Computed values

compound	space group	theory	S_vib(298 K, r2SCAN) [J/(mol K)]	lowest cell-doubling phonon frequency (r2SCAN, negative if imaginary) [1/cm]	max. phonon frequency at q = 0 (r2SCAN, without NAC) [1/cm]	centre of gravity of the r²SCAN vibrational density of states [1/cm]	E_ZPE (r2SCAN) [meV atom⁻¹]	r²SCAN minimum phonon frequency (negative if imaginary, otherwise set to 0) [1/cm]
BaMgSi	Pnma, no. 62	r2SCAN, harmonic	106.5	42	265	160	29.7	0